{"compound": "InZn2Mg3", "space_group": "#123", "method": "r2SCAN", "ωp [eV]": 8.63, "Fermi-surface rms average of vF [×10⁵ m/s]": 13.2, "product of resistivity and mean free path [×10⁻¹⁶ Ω m²]": 9.24, "smallest intraband plasma frequency [eV]": 8.58, "largest principal plasma frequency [eV]": 8.72, "ρλ along the most favorable axis [×10⁻¹⁶ Ω m²]": 8.89}
{"compound": "Ga2Zn4La", "space_group": "#65", "method": "HSE06", "theoretical energy gap [eV]": 0.00}
{"compound": "MgCu3Ba2F14", "space_group": "#2", "method": "r2SCAN", "elastic stiffness C44 [GPa]": 29.9, "elastic stiffness C55 [GPa]": 28.4, "elastic stiffness C66 [GPa]": 17.0, "elastic stiffness C14 [GPa]": -2.4, "elastic stiffness C15 [GPa]": -0.4, "elastic stiffness C16 [GPa]": -6.1}
{"compound": "Cs2AgHoCl6", "space_group": "Fm-3m", "method": "r2SCAN+rVV10", "density of states effective mass for electrons [m_0]": 0.38, "Nc at 300 K [cm⁻³]": 5.9e+18, "splitting between the lowest and second-lowest conduction bands [eV]": 0.24, "hole eff. mass [m_0]": 1.1, "DOS effective mass m*_DOS (holes) [m_0]": 8.9, "valence-band effective DOS at 300 K [cm⁻³]": 6.6e+20}
{"compound": "scheelite VEuO4", "system": "evaluated at temperature T = 600 K", "method": "r2SCAN", "phonon thermal conductivity [W m⁻¹ K⁻¹]": 3.3, "monoisotopic lattice thermal conductivity [W m⁻¹ K⁻¹]": 3.3, "lattice thermal conductivity κL for 100 nm grains [W m⁻¹ K⁻¹]": 2.7, "lattice thermal diffusivity (D_lat) [mm²/s]": 1.1, "CV [MJ/(m³ K)]": 3.09, "Cv-weighted anharmonic phonon linewidth as % of frequency": 3.5}
{"compound": "CoNb2Ti", "space_group": "#44", "system": "at the lattice parameters of TiMo2Co", "method": "PBEsol", "lowest Γ-point phonon frequency excluding acoustic modes (imaginary reported as negative) [cm-1]": 127.2}
{"compound": "Al2BaSe4", "space_group": "#66", "system": "free carriers (electrons)", "method": "r2SCAN with spin–orbit coupling", "S (900 K, doping 1e+18 cm⁻³) [μV/K]": -602, "S (900 K, doping 1e+19 cm⁻³) [μV/K]": -405, "S (900 K, doping 1e+20 cm⁻³) [μV/K]": -222, "S (900 K, doping 1e+21 cm⁻³) [μV/K]": -82}
{"compound": "RhW2Ti2", "space_group": "#139", "method": "r2SCAN", "N(EF) [per eV per atom]": 0.37}
{"compound": "DySrBaSbO6", "space_group": "#216", "method": "r2SCAN", "calculated density [g cm⁻³]": 6.83, "E_hull (compound itself excluded from the hull) [meV per atom]": 28}
{"compound": "Al3Ba4Si5", "space_group": "#187", "method": "r2SCAN", "volume [Å³/atom]": 27.3}
{"compound": "Nb2CuTe4", "space_group": "#6", "method": "r2SCAN+rVV10", "remark": "with most of the surface rearranged", "crystal elongation from the Wulff construction": 1.02, "flatness of the equilibrium crystal habit": 1.29, "fractional area of the dominant set of symmetry-equivalent faces on the Wulff polyhedron [%]": 39, "area-weighted mean surface energy from the Wulff construction [J/m^2]": 0.53, "energy of formation of a 5 nm nanocrystal [eV/atom]": -0.338, "sphericity of the equilibrium crystal shape": 0.87}
{"compound": "Ga2TeF4", "space_group": "#51", "method": "r2SCAN+rVV10", "theoretical energy gap [eV]": 0.00}
{"compound": "ordered Hf0.75Zr0.25S2", "space_group": "#166", "system": "+2.4% [1-100] uniaxial strain", "method": "HSE06+D3", "theoretical minimum direct band gap [eV]": 1.830, "directional harmonic mean hole mass ⟨1/mh*⟩⁻¹ [m_0]": 0.382, "energy difference ΔE with respect to the unstrained lattice [meV per atom]": 5.327, "σ_uniaxial (tensile > 0) [GPa]": 3.118}
{"compound": "P63/mmc WS2(0001) on P-3m1 SrMg2Bi2(0001)", "method": "r2SCAN+rVV10 with HSE06 band edges", "valence band offset ΔEv (positive if lower in SrMg2Bi2) [eV]": -1.66, "conduction band offset ΔEc (positive if lower in SrMg2Bi2) [eV]": -0.723}
{"compound": "α-AuSe", "method": "HSE06 with spin-orbit coupling", "E_inv (HSE06, negative for inverted bands) [eV]": 0.67, "bandgap calculated using HSE06 with SOC [eV]": 0.00, "HSE06 topological band gap [eV]": 0.00}
{"compound": "Na2C2O4N8·3H2O", "space_group": "#5", "method": "r2SCAN", "remark": "signs depend on the cell's orientation", "electronic part of the linear electro-optic coefficient r41 [pm/V]": 0.65, "electronic part of the linear electro-optic coefficient r52 [pm/V]": 0.48, "electronic part of the linear electro-optic coefficient r61 [pm/V]": -0.94, "electronic part of the linear electro-optic coefficient r43 [pm/V]": 0.11, "electronic part of the linear electro-optic coefficient r22 [pm/V]": 1.43, "electronic part of the linear electro-optic coefficient r63 [pm/V]": 0.58}